First-principles data

Task: estimate the PET-OMAD-S (machine-learned potential) result for V5Pd in P4/mmm.
Answer: compression modulus 183 GPa

Task: estimate the r2SCAN result for the Sc3SbO7 (110) surface in #20 (outermost layer half a layer of O, subsurface O, O, 2 Sc, 2 Sc, O, O, 2 O and 2 O, from the bulk band edges).
Answer: surface electron affinity 3.04 eV

Q: What does r2SCAN give for In2MoO6 in #136 (T = 600 K)?
A: The force from third-order IFCs as % of that from second-order IFCs at classical thermal displacements is 22, the percent of heat-carrying phonon scattering due to four-phonon processes is 14 and the coherences' conductivity κC as a percentage of total lattice thermal conductivity is 22.

Q: What does PBEsol give for Y3Co2Pb3 in #12?
A: The calculated band gap Eg is 0.00 eV.

Q: What does r2SCAN give for EuYF5 in #15?
A: The principal EFG component Vzz at the Eu site is 8.75 ×10²¹ V/m², the EFG asymmetry (Eu) is 0.38, the magnitude of the Eu quadrupole coupling constant is 191 MHz, the highest Eu NQR frequency is 55.8 MHz, the principal EFG component Vzz at the Y site is 5.43 ×10²¹ V/m² and the EFG asymmetry (Y) is 0.32.

Q: What does HSE06 give for Ca on Y's site in LiCaYBr6 in P-31c (remark: further charges may be stable)?
A: The transition level ε(1+/0) measured from the VBM is 0.53 eV, the transition level ε(1+/0) measured down from the CBM is 4.69 eV, the transition level ε(0/1−) measured from the VBM is 0.62 eV and the transition level ε(0/1−) measured down from the CBM is 4.60 eV.

Q: What does r2SCAN give for Zn2AuInTe4 in #82?
A: The formation energy per atom is -0.42 eV per atom.

Q: What does r2SCAN give for Y3MgZn2 in #123?
A: The hyperbolic bandwidth is 0.00 eV and the interband ε2 averaged over 800–2500 nm is 28.

Task: estimate the r2SCAN+rVV10 result for C10H10F2N2O4 in #4.
Answer: formation energy per atom -0.45 eV per atom

Q: What does r2SCAN give for Mg5Hf in P4/mmm?
A: The DOS at EF with SOC is 0.41 per eV per atom and the atomization energy per atom with SOC is 2.38 eV per atom.

Task: estimate the PET-OMat-S (machine-learned potential) result for PdPtCu4Zn6 in #139.
Answer: mean atomic volume 13.5 A^3/atom

Q: What does PBEsol give for MgTaCu2 in #123?
A: The compression modulus is 120 GPa.